Within r²SCAN+U, AgPuSnCl₆ in P3̄1c is found to have a unit cell volume of 519.1 Å³ and a number of atoms in the cell of 18.
PbBi2O6 in P-31m was studied in PBEsol, where its volume of the conventional unit cell (9 atoms) equals 143.4 Å³.
Within vdW-DF3-opt2, La2In2Se5S in Cm is found to have a unit-cell volume (20 atoms) of 595.0 Å³.
CoAuNi in I4mm was studied in SCAN+rVV10, where its cell volume V equals 76.00 Å³ and its number of formula units Z equals 2.
Within PBE, HgZnSe₂ in P3m1 is found to have a unit cell volume of 109.8 Å³ and a number of formula units Z of 1.
Within r²SCAN+D4, Zr₃Te₂ in I4/mmm is found to have a unit cell volume of 260.0 Å³ and a number of formula units Z of 2.
Within r2SCAN, In₃Al₃P₃Sb₂As in Pmm2 is found to have a unit cell volume (Z = 1) of 312.9 Å³.
Within PET-OMAD-S (machine-learned potential), NbO2 in I41/amd is found to have a cell volume V of 140.5 Å³ and a number of atoms in the cell of 12.